{"formula": "SrBC3N3", "sg": "R-3c, no. 167", "xc": "r2SCAN, of the electrons alone, at long wavelengths", "index of refraction (n)": 2.030, "birefringence Δn": 0.329}